[GGA-PBEsol] HfNb4C2N3 [R3m]: cell volume V (hexagonal axes, Z = 3) = 327.3 Å³
[r²SCAN] CaPt₃S₄ [Pm-3n, no. 223]: cell volume V = 291.5 Å³, number of formula units Z = 2, volume per atom = 18.22 Å³
[r²SCAN] Al₁₅Sn₈MoO₃₂ [P1, no. 1]: cell volume V = 800.2 Å³, number of formula units Z = 1
[GGA-PBEsol] PbCd₃SSe₃ [Pmm2, no. 25]: cell volume V (Z = 1) = 236.9 Å³, volume per atom = 29.61 Å³
[PET-OMat-S (machine-learned potential)] Mo₃Zr₂N₅ [R-3m, no. 166]: cell volume V (hexagonal axes) = 326.3 Å³, number of atoms in the cell = 30
[GGA-PBEsol] Ta₂RhRu [P4/mmm, no. 123]: cell volume V (Z = 1) = 62.08 Å³
[r²SCAN] MgZn2Ga2O6 [R3m]: cell volume V (hexagonal axes) = 364.4 Å³, number of formula units Z = 3
[r²SCAN] Fe₉Co₃Pt₄ [Pm-3m, no. 221]: cell volume V = 207.5 Å³, number of formula units Z = 1
[GGA-PBEsol] Zr₂CoNiSb₂ [P-4m2, no. 115]: cell volume V = 110.4 Å³, number of formula units Z = 1
[r²SCAN+rVV10] LaSnBi [Cmcm, no. 63]: cell volume V (12 atoms) = 372.8 Å³
[OFR2] Au₂HgPbTe₄ [I-42m, no. 121]: cell volume V = 534.5 Å³, number of formula units Z = 2
[r²SCAN+rVV10] Li₄RuH₆ [Im-3m, no. 229]: cell volume V = 207.9 Å³, number of atoms in the cell = 22, volume per atom = 9.450 Å³
[r²SCAN] Zr₂Nb₃C₄O [R-3m, no. 166]: cell volume V (hexagonal axes) = 354.0 Å³, number of atoms in the cell = 30
[vdW-DF2] NbSeS [Pm, no. 6]: cell volume V = 141.6 Å³, number of formula units Z = 2, volume per atom = 23.59 Å³
[EAM (force field)] bcc Fe [Im-3m]: cell volume V = 23.28 Å³, number of atoms in the cell = 2
[GGA-PBEsol] WPt2Cd [P4/mmm]: cell volume V (4 atoms) = 63.78 Å³
[r²SCAN] Na₆Lu₈O₁₂(O₂)₃ [P2₁/c, no. 14]: cell volume V (Z = 2) = 833.9 Å³
[r²SCAN] MoCrIr₂ [Pmm2, no. 25]: cell volume V = 56.80 Å³, number of formula units Z = 1, volume per atom = 14.20 Å³
[DFT-LDA] InGa₂N₃ [Imm2, no. 44]: cell volume V (Z = 2) = 147.6 Å³, volume per atom = 12.30 Å³
[vdW-DF-cx] SnHgS2 [P3m1] (remark: doubtful: it relaxed to a cell whose proportions differ from the given one's by over 8%): cell volume V = 94.73 Å³, number of atoms in the cell = 4
[r²SCAN] CaFeN [P4/mmm, no. 123]: cell volume V = 46.98 Å³, number of formula units Z = 1
[PET-OMAD-S (machine-learned potential)] Ga₃V₃N₈ [P-6, no. 174]: cell volume V = 179.5 Å³, number of formula units Z = 1
[r²SCAN+rVV10] PoSe2 [C2/m]: cell volume V = 174.8 Å³, number of atoms in the cell = 6, volume per atom = 29.13 Å³
[rev-vdW-DF2] ZrTiGe₂Si₂ [F222, no. 22]: cell volume V = 392.2 Å³, number of atoms in the cell = 24